Formula	Space group	Theory	Spin magnetisation [T]
intermetallic Fe2Ni2Pd3	#12	r²SCAN+SOC	1.14
intermetallic ScNi15Al4	#123	r²SCAN+SOC	0.22
intermetallic Ni2RuRh5	#139	r²SCAN+SOC	0.68
intermetallic Sc4TiAl3	#123	r²SCAN+SOC	0.26
cesium strontium vanadium fluoride Cs2SrV3F12	#12	r²SCAN+SOC	0.27
intermetallic Ni8Ir	#139	r²SCAN+SOC	0.83
intermetallic Zr3Co2Ru	#123	r²SCAN+SOC	0.23
Cr4GeSiC2	P-6m2	r²SCAN+SOC	0.20